When Mo3WC4 in Pmm2 is calculated with r2SCAN, the unit cell volume (8 atoms) is 83.20 Å³.
When Heusler SnHfRu2 in Fm-3m is calculated with HSEsol, the volume of the unit cell is 254.6 Å³, the number of atoms in the cell is 16 and the volume per atom is 15.91 Å³.
We ran r2SCAN+rVV10 on WMo2O8 in P-3m1 and found that its unit-cell volume (Z = 1) is 165.8 Å³ and its volume per atom is 15.07 Å³.
We ran PBEsol on Mg2GaInZn4 in P-1 (remark: doubtful: it relaxed to a cell whose proportions differ from the given one's by over 8%) and found that its volume of the conventional unit cell (8 atoms) is 140.8 Å³.
We ran AM05 on SnCSi in P-3m1 and found that its unit cell volume is 103.9 Å³ and its number of atoms in the cell is 6.
When CeB6 in Pm-3m is calculated with MACE-MPA-0 (machine-learned potential), the volume of the conventional unit cell is 69.84 Å³, the number of formula units Z is 1 and the volume per atom is 9.978 Å³.
We ran PBEsol on MgIr2O6 in P42/mnm and found that its unit cell volume is 190.4 Å³ and its number of formula units Z is 2.
We ran r2SCAN+rVV10 on Li2BaThBr8 in P2/m and found that its cell volume (12 atoms) is 403.0 Å³.
When InCuO2 in I-42d is calculated with PBEsol, the conventional cell volume is 219.3 Å³ and the number of atoms in the cell is 16.
When B2 ZnSc is calculated with r2SCAN, the unit cell volume (2 atoms) is 36.94 Å³.
When Hf2Au in I4/mmm is calculated with r2SCAN, the unit-cell volume (Z = 2) is 121.7 Å³ and the volume per atom is 20.29 Å³.
We ran r2SCAN+rVV10 on AlN in Fm-3m and found that its cell volume is 65.60 Å³, its number of formula units Z is 4 and its volume per atom is 8.200 Å³.